Crystal & Space group & Theory & N(EF) including spin-orbit coupling [per eV per atom] \\
\hline
Au2Pd6Ca & P4_2/mnm, #136 & r²SCAN & 0.77 \\